{"formula": "Al6Sr5", "sg": "P-6m2, no. 187", "xc": "DFT-r2SCAN", "cell volume V [Å³]": 318.4, "number of atoms in the cell": 11, "volume per atom [Å³]": 28.95}
{"formula": "Mg4KSb3", "sg": "R-3m, no. 166", "xc": "DFT-PBEsol", "cell volume V (hexagonal axes) [Å³]": 720.0, "number of formula units Z": 3}
{"formula": "CdSn3", "sg": "I4/mmm", "xc": "DFT-PBEsol", "cell volume V [Å³]": 203.7, "number of atoms in the cell": 8}
{"formula": "Cu4AgNi3", "sg": "Pmm2, no. 25", "xc": "EAM (force field)", "cell volume V (8 atoms) [Å³]": 98.92}